DFT results

Within r²SCAN with HSE06 band edges, O vacancy in SrWON2 (P1) (site 1a at 0.49 0.0 0.04) (remark: further charges may be stable) is found to have a ZPL energy for hole capture by the 0 charge state of 1.08 eV, a reorganization energy for hole capture by the q = 0 defect of 0.18 eV, an emission peak energy for radiative hole capture in charge state 0 of 0.90 eV and a luminescence band width at 300 K for capture of a hole by the defect with charge 0 of 0.23 eV. Within r²SCAN with HSE06 band edges, a Be antisite on the Al site (Be_Al) in Al2BeN4Si (I-42m, tetragonal) (remark: further charges may be stable) is found to have a zero-phonon line for electron capture in charge state 0 of 3.27 eV, a Franck-Condon shift dFC for capture of an electron by a center of charge 0 of 1.15 eV, an average phonon energy for electron capture in charge state 0 of 75 meV, a lower-bound estimate of the Huang–Rhys parameter S for electron trapping in charge state 0 of 15.4, a classical energy barrier to non-radiative electron capture by the defect in charge state 0 of 0.97 eV and a luminescence band maximum for radiative capture of an electron by the defect with charge 0 of 2.12 eV. Within r²SCAN with HSE06 band edges, a Tm-for-Li substitution (Tm_Li) in trirutile F6GeLi2 is found to have a ZPL energy for hole capture by the 0 charge state of 5.32 eV, a reorganization energy for hole capture by the q = 0 defect of 2.17 eV, a mean energy of the phonons coupled to hole capture by a centre of charge 0 of 53 meV, a lower-bound estimate of the Huang–Rhys parameter S for hole trapping in charge state 0 of 41.0 and an emission peak energy for radiative hole capture in charge state 0 of 3.15 eV. A Zr-for-Lu substitution (Zr_Lu) in Ga5Lu3O12 (Ia-3d, cubic) was studied in r²SCAN with HSE06 band edges (remark: further charges may be stable), where its ZPL energy for hole capture by the 0 charge state equals 4.45 eV, its reorganization energy for hole capture by the q = 0 defect equals 0.82 eV, its mean energy of the phonons coupled to hole capture by a centre of charge 0 equals 67 meV, its lower-bound estimate of the Huang–Rhys parameter S for hole trapping in charge state 0 equals 12.2, its classical barrier height Eb for nonradiative h⁺ capture at q = 0 equals 4.02 eV and its emission peak energy for radiative hole capture in charge state 0 equals 3.63 eV. Cu at an interstitial site (Cu_i) in rhombohedral AlF3 was studied in r²SCAN with HSE06 band edges, where its zero-phonon line for electron capture in charge state +2 equals 7.68 eV, its Franck-Condon shift dFC for capture of an electron by a center of charge +2 equals 1.91 eV, its average phonon energy for electron capture in charge state +2 equals 60 meV, its lower-bound estimate of the Huang–Rhys parameter S for electron trapping in charge state +2 equals 31.7, its classical energy barrier to non-radiative electron capture by the defect in charge state +2 equals 4.34 eV and its luminescence band maximum for radiative capture of an electron by the defect with charge +2 equals 5.76 eV. S vacancy in Bi4Cu4S9 (Pnma) (site 4c at 0.19 0.25 0.25) was studied in r²SCAN with HSE06 band edges (remark: further charges may be stable), where its ZPL energy for hole capture by the -2 charge state equals 1.01 eV, its reorganization energy for hole capture by the q = -2 defect equals 0.25 eV, its mean energy of the phonons coupled to hole capture by a centre of charge -2 equals 17 meV, its lower-bound estimate of the Huang–Rhys parameter S for hole trapping in charge state -2 equals 14.8, its classical barrier height Eb for nonradiative h⁺ capture at q = -2 equals 0.57 eV and its emission peak energy for radiative hole capture in charge state -2 equals 0.76 eV. Within r²SCAN+rVV10 with HSE06 band edges, In vacancy in InAl3Sb4 (P-43m) is found to have a zero-phonon line for electron capture in charge state -1 of 0.87 eV, a Franck-Condon shift dFC for capture of an electron by a center of charge -1 of 0.16 eV, an average phonon energy for electron capture in charge state -1 of 22 meV and a luminescence band maximum for radiative capture of an electron by the defect with charge -1 of 0.71 eV. A Zn vacancy (V_Zn) in ordered Hg0.75Zn0.25S (P-43m, cubic) was studied in r²SCAN+rVV10 with HSE06 band edges (remark: further charges may be stable), where its ZPL energy for hole capture by the +3 charge state equals 0.55 eV and its reorganization energy for hole capture by the q = +3 defect equals 0.99 eV.